Simulation summary

In2GeS (I-42d, no. 122) by r2SCAN+rVV10 and r2SCAN -> α_e 0.100, electron polaron stabilization energy 3.2 meV, electron polaron effective mass 0.040 m_e, mean polar LO phonon energy 32 meV